C4H8MnN2O6 (C2/c) / r2SCAN + spin-orbit coupling / magneto-crystalline anisotropy energy density K_MCA: 0.0073 MJ/m³ / anisotropy energy E_ani: 0.0093 meV per magnetic atom
V5Te8 (C2/m) / r2SCAN+rVV10 / μ_0M_s: 0.33 T / spin polarization at E_F: 80 %
Ba2ZnIn3 (Cm) / r²SCAN / average distance from the Zn site to its 4 nearest neighbors: 2.942 angstrom
SnSi9 (I-4) / PBEsol (remark: doubtful) / one-third of the trace of the high-frequency dielectric tensor: 14.37 / Tr(κ_L)/3 at 300 K: 29.59 W m⁻¹ K⁻¹ / lattice thermal conductivity perpendicular to the c axis at 300 K: 29.89 W m⁻¹ K⁻¹ / κ_L along the c axis at 300 K: 28.98 W m⁻¹ K⁻¹ / directionally averaged lattice thermal conductivity at 300 K without isotope scattering: 31.22 W m⁻¹ K⁻¹ / static refractive index n(0) averaged over directions: 3.790
Ga4PdIr3Sr2 (P-4m2) / r²SCAN / average Bader charge of Sr: 1.42 e / average Bader charge of Ir: -1.32 e / average Bader charge of Pd: -0.59 e / average Bader charge of Ga: 0.43 e
RuCd2MgO6 (P21/c) / r²SCAN / avg. Bader vol. (Mg): 4.5 Å^3 / avg. Bader vol. (Cd): 13.5 Å^3 / avg. Bader vol. (Ru): 9.1 Å^3 / avg. Bader vol. (O): 11.9 Å^3
Pt7Mg4Si6 (Im-3m) / r²SCAN / ε_2^inter(3 eV): 19 / ε_2^inter(5 eV): 9.4
MgCuLaS3 (P21/m) / r²SCAN / convex hull distance ΔE_hull: 38 meV per atom / cohesion energy: 4.72 eV atom⁻¹ / calculated density: 4.41 g/cm^3
AlGaV3 (C2/m) / r²SCAN / V 3d contribution to N(E_F) in states per eV per V atom: 0.83 / Ga 4s contribution to N(E_F) in states per eV per Ga atom: 0.015 / Ga 4p contribution to N(E_F) in states per eV per Ga atom: 0.12 / Al 3p contribution to N(E_F) in states per eV per Al atom: 0.12
Zn3CuSc3Si2 (P-62m) / r²SCAN / cell volume per atom: 16 Å³ per atom
I-42m Cu2CdGeSe4(103) on Cm AlGa3N4(010) [wurtzite (11-20)] / r2SCAN+rVV10 / work of separation: 0.68 J m-2 / minimum distance across the interface d_min: 1.90 angstrom / interface dipole barrier: 0.43 eV
Sc3CrRu4 (P4/mmm) / r²SCAN / largest on-site spin moment (sphere-integrated): 2.26 Bohr magnetons